Computed values

Sn3P2Se6 in #147 by r2SCAN+rVV10 → D(EF) with spin-orbit interaction 0.013 per eV per atom
Cu (100) contact to monoclinic HfZrO4 (001) [ferroelectric hafnia (100)] by r2SCAN+rVV10 with HSE06 band edges (remark: this method failed a lab check: a barrier's change between two metals on one substrate) → electron injection barrier 1.34 eV, hole injection barrier 4.38 eV
K5CuAs2 in #166 by hybrid DFT (HSE06) → D_calc 2.704 g/cc, mean distance to the closest neighbouring atom 3.018 Å, cell parameter a 5.711 Å, cell parameter along the c axis 26.66 Å, mean distance between the K site and its first-shell neighbors 3.743 Å
Mn(SeO4)2 in #12 by r2SCAN+rVV10 → specific heat at constant volume at 298 K 0.570 kJ/(kg K)
hexagonal boron nitride, Mg–vacancy complex (Mg_{B}–V_{B}) by hybrid DFT (HSE06) (remark: Mg_B–v_B(-4) may not be converged; Mg_B–v_B can rearrange into a lower defect; v_B(-3) may not be converged; v_B can rearrange into a lower defect) → binding energy Eb (positive if bound) for Fermi level at the conduction band minimum 0.24 eV
Ag2CuF4 in #65 by r2SCAN+U → site-projected magnetic moment of Cu 0.76 Bohr magnetons
Hg0.486Zn0.514Te in #216, statistically disordered mixed crystal by r2SCAN+rVV10 → mixing energy 8.8 meV/atom, interaction parameter Ω 0.070 eV per shared site, D_calc 6.90 g/cc, excess volume over the linear Vegard interpolation between end members -0.4 %
TlFeBr4 in Pnna, (001) surface, 15.2 Å film by DFT (LDA) (remark: not the ground state) → net spin moment 0.83 μB per atom